DFT results

Crystal; Space group; Case; Method; Remark; Enthalpy of formation [eV atom⁻¹]
TiRuO₃; R3̄, No. 148; -; r²SCAN; -; -2.13
BaSr5Au3; P2/m; -; r²SCAN; -; -0.58
Ni₂Co₃O₈; C2/m, No. 12; -; r²SCAN; -; -1.16
Ba₁₀In₂N₃; C2/m, No. 12; -; r2SCAN+rVV10; -; -0.53
Li₂YAlSe₂S₂; C2, No. 5; -; HSE06; -; -1.54
Zr₂CoRh; Cmmm, No. 65; -; AM05; doubtful: it includes the strain energy of another functional's geometry; -0.51
Cu₃Sc₂InO₆; C2/m, No. 12; -; MACE-MPA-0 (machine-learned potential); -; -2.07
RbPbNpCl₆; P3̄1c, No. 163; -; r2SCAN+rVV10; -; -2.06
Ni₂RhTe₂; P2₁/m, No. 11; -; r²SCAN; -; -0.18
CuIrO₃; P1̄, No. 2; -; r²SCAN; -; -0.73
MnRu; Pmma; no spin; r²SCAN; -; 0.25
SrAgSbTe₃; P2₁/m, No. 11; -; r2SCAN+rVV10; -; -0.71